First-principles data

Compound  Symmetry  Theory  Remark  Result
SnV4Te8  No. 216  optPBE-vdW  -  unit cell volume (52 atoms) 1429 Å³
GaCuKF6  No. 5  PET-OMat-S (machine-learned potential)  -  conventional cell volume (18 atoms) 285.8 Å³
Al3Fe4Ge  No. 229  HSE  doubtful  volume of the unit cell (Z = 2) 183.9 Å³
Hf5N4  No. 87  r²SCAN  -  volume of the conventional unit cell 231.3 Å³; number of atoms in the cell 18
Al2CsP5O16  No. 7  r²SCAN  -  conventional cell volume (48 atoms) 633.6 Å³
rock-salt ZnO  Fm-3m  DFT-LDA  -  unit-cell volume 74.91 Å³; number of formula units Z 4; volume per atom 9.364 Å³
MgSn4GeO6  Pmm2  rVV10  -  unit cell volume (12 atoms) 215.5 Å³; volume per atom 17.96 Å³
NiRaC2  No. 129  r2SCAN+rVV10  -  conventional cell volume 176.2 Å³; number of formula units Z 2; volume per atom 22.03 Å³
gallium(III) phosphide (GaP)  No. 166  PBE+D3(BJ)  -  volume of the conventional unit cell (hexagonal axes, Z = 6) 248.6 Å³
ZnYBC  No. 129  HSE  -  cell volume 106.4 Å³; number of atoms in the cell 8; volume per atom 13.30 Å³
AlGaInAs3  No. 156  GGA-PBEsol  -  cell volume 147.7 Å³; number of atoms in the cell 6
ScYLa2O8  No. 8  GGA-PBEsol  -  cell volume V 318.9 Å³; number of formula units Z 2